| Formula | Functional | Remark | Result |
|---|---|---|---|
| crystalline Pt<sub>5</sub>Al<sub>3</sub> | r²SCAN | - | volumetric change from elements to compound -6.42 %; enthalpy of formation -740.8 kJ/mol; decomposition energy (compound minus competing phases) -2.48 kJ/mol |
| Cu<sub>10</sub>Sn<sub>3</sub> with palladium occupying 2 out of 20 copper sites and gallium occupying 2 out of 6 tin sites | r²SCAN | it fails the test of stability | volumetric change from elements to compound -7.72 %; enthalpy of formation -0.0866 eV/atom; decomposition energy (compound minus competing phases) 0.039 eV/atom |
| Cu<sub>3</sub>Al with nickel occupying 9 out of 18 copper sites and bismuth occupying 2 out of 6 aluminum sites | r²SCAN | it fails the test of stability | volumetric change from elements to compound -10.9 %; enthalpy of formation -0.124 eV/atom; decomposition energy (compound minus competing phases) 0.13 eV/atom |
| Sb-doped Pd<sub>2</sub>Al (Sb on 4/8 Al sites) | r²SCAN | - | volumetric change from elements to compound -11.4 %; enthalpy of formation -0.624 eV/atom; decomposition energy (compound minus competing phases) 0.023 eV/atom |
| Ni<sub>3</sub>In<sub>7</sub> with gold occupying 1 out of 6 nickel sites and tin occupying 7 out of 14 indium sites | r²SCAN | it fails the test of stability | volumetric change from elements to compound -8.44 %; enthalpy of formation -0.130 eV/atom; decomposition energy (compound minus competing phases) 0.064 eV/atom |
| Au3In with Fe on 4 of 18 Au sites and Pb on 2 of 6 In sites | r²SCAN | it fails the test of stability | volumetric change from elements to compound -1.07 %; enthalpy of formation -0.0225 eV/atom; decomposition energy (compound minus competing phases) 0.087 eV/atom |
| Au-doped NiIn (Au on 1/12 Ni sites) | r²SCAN | - | volumetric change from elements to compound -6.52 %; enthalpy of formation -0.2189 eV/atom; decomposition energy (compound minus competing phases) 0.0060 eV/atom |
| Pt<sub>3</sub>In<sub>2</sub> with copper occupying 5 out of 12 platinum sites and zinc occupying 2 out of 8 indium sites | r²SCAN | it fails the test of stability | volumetric change from elements to compound -1.68 %; enthalpy of formation -0.383 eV/atom; decomposition energy (compound minus competing phases) 0.079 eV/atom |
| Cu-doped PdIn (Cu on 1/10 Pd sites) | r²SCAN | - | volumetric change from elements to compound -15.0 %; enthalpy of formation -0.510 eV/atom; decomposition energy (compound minus competing phases) 0.031 eV/atom |
| Cu<sub>5</sub>Sn<sub>4</sub> with nickel occupying 6 out of 15 copper sites and indium occupying 6 out of 12 tin sites | r²SCAN | - | volumetric change from elements to compound -7.95 %; enthalpy of formation -0.136 eV/atom; decomposition energy (compound minus competing phases) 0.0079 eV/atom |
| Pb-doped NiAl (Pb on 2/10 Al sites) | r²SCAN | it fails the test of stability | volumetric change from elements to compound -12.7 %; enthalpy of formation -0.381 eV/atom; decomposition energy (compound minus competing phases) 0.18 eV/atom |
| In-doped CuBi (In on 2/12 Bi sites) | r²SCAN | - | volumetric change from elements to compound -5.30 %; enthalpy of formation 0.0877 eV/atom; decomposition energy (compound minus competing phases) 0.098 eV/atom |
| Ni3Sn4 with Pt on 1 of 9 Ni sites and In on 1 of 12 Sn sites | r²SCAN | - | volumetric change from elements to compound -11.4 %; enthalpy of formation -0.281 eV/atom; decomposition energy (compound minus competing phases) 0.016 eV/atom |
| Pt<sub>2</sub>Al<sub>3</sub> with cobalt occupying 2 out of 8 platinum sites and lead occupying 1 out of 12 aluminum sites | r²SCAN | it fails the test of stability | volumetric change from elements to compound -1.09 %; enthalpy of formation -0.805 eV/atom; decomposition energy (compound minus competing phases) 0.11 eV/atom |
| Au<sub>5</sub>Sn with palladium occupying 2 out of 20 gold sites and zinc occupying 1 out of 4 tin sites | r²SCAN | - | volumetric change from elements to compound -3.77 %; enthalpy of formation -0.0959 eV/atom; decomposition energy (compound minus competing phases) 0.0411 eV/atom |
| PtIn2 with Au on 1 of 7 Pt sites and Al on 6 of 14 In sites | r²SCAN | it fails the test of stability | volumetric change from elements to compound 1.31 %; enthalpy of formation -0.679 eV/atom; decomposition energy (compound minus competing phases) 0.056 eV/atom |